- In3 Mo1 O6 (Ia-3): r2SCAN+U magnetic moment 0.00 μB per formula unit
- N18 Nb35 W1 (Cm): r2SCAN magnetic moment 0.00 μB per formula unit
- Sc6In2O (P-3m1): r2SCAN magnetic moment 3.62 μB per formula unit
- F6 Pt1 Zn1 (R-3): HSE06 magnetic moment 0.00 μB per formula unit